Compound & Symmetry & Method & Frequency of the most intense IR-active phonon [cm^-1] & I$_{IR}$ of the strongest band [km/mol] & Total infrared intensity [km/mol] & Wavenumber of the highest-lying longitudinal polar phonon [cm^-1] \\
\hline
H$_4$O$_4$P$_2$Sr & No. 15 & r²SCAN+rVV10 and r²SCAN & 1148 & 760 & 4535 & 2447 \\